Simulation summary

CrNi9Al2 (P4/mmm) was studied in r2SCAN meta-GGA, where its largest site-resolved magnetic moment equals 2.27 μB, its saturation magnetization equals 0.02 T, its absolute value of the spin polarization at EF equals 81 % and its FM stabilisation energy against the most favourable competing order equals 28 meV per magnetic atom.
Within r²SCAN+rVV10, Rb2Mn3S4 (Ibam) is found to have a largest site-resolved magnetic moment of 4.07 μB, a saturation magnetization of 0.00 T and a FM stabilisation energy against the most favourable competing order of -319 meV per magnetic atom.